Simulation summary

1. orthorhombic K2Ba4SbAsO2 [Cmcm, No. 63]: r2SCAN+rVV10 volume 29.2 Å³/atom
2. triclinic Hf3Zr3RuS [P1, No. 1]: DFT (r2SCAN) volume 20.6 Å³/atom
3. cubic MgTiIrZn [F-43m, No. 216]: DFT (r2SCAN) volume 15.1 Å³/atom
4. TaMo5 [Cmmm]: OFR2 volume 15.8 Å³/atom
5. monoclinic La4PdPTe2 [P2/m, No. 10]: r2SCAN+rVV10 volume 30.7 Å³/atom
6. trigonal V2MoCo9 [P-3m1, No. 164]: DFT (r2SCAN) volume 10.7 Å³/atom
7. tetragonal Li4PtO4 [I4/m, No. 87]: DFT (r2SCAN) volume 9.8 Å³/atom
8. SrSnSiS4 [P21/m]: DFT (r2SCAN) volume 24.5 Å³/atom
9. rhombohedral SrAu12Al6 [R-3m, No. 166]: DFT (r2SCAN) volume 18.7 Å³/atom
10. orthorhombic Hg3STe2 [Cmc21, No. 36]: r2SCAN+rVV10 volume 31.4 Å³/atom
11. AuLiCuPSe4 [I-4], +1% uniaxial strain along [001]: PET-MAD-S 1.6 (machine-learned potential) volume 22.3 Å³/atom
12. Sc5Ru3 [P63/mcm]: DFT (PBEsol) volume 18.3 Å³/atom